Simulation summary

compound  space group  method  mean Bader charge (Sr) [e]  mean Bader charge (Ag) [e]  mean Bader charge (Sb) [e]
SrAg2Sb2  I4/mmm  r2SCAN+rVV10  1.45  -0.15  -0.58